Simulation summary

Crystal  Space group  Method  Calculated band gap [eV]
rhombohedral Li4AlRh3O8  R-3m  r2SCAN meta-GGA  1.85